Calculated properties

[r²SCAN+rVV10] FrPmSe2 (space group R-3m): average volume per atom = 34.5 Å³/atom
[DFT-HSE06] Rb3NaW2O8 (space group P-3m1): calculated E_g = 6.49 eV
[BEEF-vdW] SrMnWO6 (space group P312): harmonic average of the effective mass of holes over crystal directions = 1.957 m₀, largest local spin magnetic moment μ_spin = 2.781 Bohr magnetons
[DFT-r2SCAN] Mg2Pd8Sb (space group Immm): average interband contribution to Im(ε) in the 800–2500 nm range = 40
[DFT-HSE06] KCoIrCl6 (space group C2): calculated minimum direct band gap = 3.56 eV, calculated E_g (with SOC) = 3.32 eV
[r²SCAN+U] calcium-ferrite-type CaCr2O4, 300 K: phonon frequency below which 50% of the heat is carried = 115 cm-1, phonon frequency below which 90% of the heat is carried = 261 cm-1
[DFT-r2SCAN] BaCuTe2O7 (space group Ama2): linear thermal expansion coefficient α_a at 300 K = 5.3 ×10⁻⁶ K⁻¹, coefficient of linear thermal expansion (CLTE) parallel to b at 300 K = 15.4 ×10⁻⁶ K⁻¹, lattice thermal expansion coefficient (1/c)(dc/dT) at 300 K = 9.1 ×10⁻⁶ K⁻¹
[r²SCAN+rVV10 shifted to the HSE06 gap] TaHTe2 (space group R3m): ordinary-ray index of refraction at a wavelength of 589 nm = 4.26, refractive index along the c axis at 589 nm = 3.68
[r²SCAN+rVV10] Ba4GeAs4 (space group P-43n): Ba 5p orbital occupancy per atom = 6.0, centre of gravity of the occupied Ba 5p states with respect to the top of the valence band = -13.07 eV, Ge 4s orbital occupancy per atom = 1.3, centre of gravity of the occupied Ge 4s states with respect to the top of the valence band = -8.98 eV, Ge 4p orbital occupancy per atom = 2.6, As 4s orbital occupancy per atom = 1.7
[DFT-PBEsol] Al4Si2SeS (space group I-42m): energy relative to the I-4 ordering = 18.11 meV/atom
[r²SCAN+rVV10] CsCuSnSe3 (space group Cmcm): shear modulus G = 15 GPa, Young's modulus = 40 GPa
[DFT-r2SCAN] ScMg2Hf (space group P4mm): nearest-neighbour Sc–Hf distance = 3.09 Å, smallest magnesium–magnesium separation d_min = 3.12 Å
[r²SCAN+rVV10] Ba2MnAs2 (space group Ibam), 600 K: wavenumber below which modes carry 50% of the heat in a polycrystal with 100 nm grains = 41 cm-1, wavenumber below which modes carry 90% of the heat in a polycrystal with 100 nm grains = 94 cm-1
[DFT-PBEsol] MgZnMo2N4 (space group P-3m1), C substituting for N (next to 3 Mg and 3 Mo), 1 in 16: substitution energy = 2.61 eV
[r²SCAN shifted to the HSE06 gap] CsPuTaO6 (space group Imma): calculated optical absorption onset relative to E_g = 0.18 eV, absorption threshold for vertical transitions at α = 10 μm⁻¹ = 3.52 eV, absorption coefficient at 589 nm from direct transitions = 0.00 per μm, ideal solar cell efficiency η (thickness L = 0.5 μm, direct absorption) = 7.0 %
[HISS] ScNi2Ge3(101) surface (space group I4/mmm), 7.7 Å thick: calculated E_g = 0.00 eV
[r²SCAN+U] Ba4SrMn2O9 (space group P321): density of states effective mass for electrons = 13 m₀, effective density of states in the conduction band at 300 K = 1.1e+21 per cm³, energy separation to the next conduction band of the same spin = 0.00 eV, hole mass = 7.9 m₀, valence-band density-of-states effective mass = 5.3 m₀, N_V (300 K) = 3.1e+20 per cm³
[r²SCAN+rVV10] PdTe2/single-layer MoSSe (S side down) contact: unrelaxed work of adhesion = 0.293 J m⁻², interlayer distance = 3.379 Å, WF of the contact = 4.800 eV, vacuum level shift on adding the 2D layer = -0.599 eV
[r²SCAN+rVV10] Pnma PtGe(001) on Fm-3m LiF(100): shortest film–substrate distance = 2.85 Å, interface dipole potential = 0.555 eV
[r²SCAN+rVV10] FrHfCl14 (space group P1): net spin moment μ_S from a spin-orbit calculation = 0.99 μB per formula unit
[DFT-r2SCAN] Ba2BN2Cl (space group I4132): valence-band separation E_v1 − E_v2 = 0.00 eV
[DFT-r2SCAN] Er3Cu4Ge4 (space group Immm): volume-normalized absorption cross section of a small nanosphere in water (400–700 nm) = 11 μm²/μm³, volume-normalized absorption cross section of a small nanosphere in water (700–1350 nm) = 5.2 μm²/μm³
[r²SCAN+rVV10] CsK2P2 (space group C2/m): magnetisation μ_0M = 0.038 T, spin polarization of the density of states at the Fermi level = -80 %
[DFT-r2SCAN] Nb4MoMn (space group P4/mmm): Nb 4d projected DOS at the Fermi level (states/eV per Nb atom) = 0.51, Mo 4d projected DOS at the Fermi level (states/eV per Mo atom) = 0.42, Mn 3d projected DOS at the Fermi level (states/eV per Mn atom) = 0.47
[DFT-HSE06] CuZn4AlS6 (space group C2): calculated minimum direct band gap = 2.70 eV, mass density = 3.85 g/cc, energy above the convex hull of competing phases = 21 meV/atom
[DFT-r2SCAN] AgPdF5(110) surface (space group Immm), top layer F, then F and AgPdF2: workfunction = 8.39 eV
[diffusion Monte Carlo on cohesion (with LDA's fixed nodes, against r²SCAN)] CaMg2N2 (space group P-3m1): diffusion Monte Carlo correction to the cohesive energy = -0.12 eV atom⁻¹
[DFT-r2SCAN] TiRhZnIn (space group F-43m): imaginary dielectric function ε_2 (interband only) at 3 eV = 18, imaginary dielectric function ε_2 (interband only) at 5 eV = 9.5
[DFT-r2SCAN] Sr2TiNbO6 (space group I4/m): ΔE_f = -3.30 eV atom⁻¹
[r²SCAN+rVV10] Ba3AlAs3(100) surface (space group Cmce), top layer 2 Ba, then 2 As: E_surf = 0.50 J m⁻²
[DFT-r2SCAN] BaWF6 (space group Fm-3m), uniaxially strained by +2% along [001], zero transverse strain: lowest optical-branch frequency at the BZ center (negative for an imaginary mode) = 28.47 cm-1
[r²SCAN+D3(BJ)] CsRbLi2Br4 (space group Imm2), +2.4% shear deformation between [100] and [010]: CBM effective mass = 0.39 m₀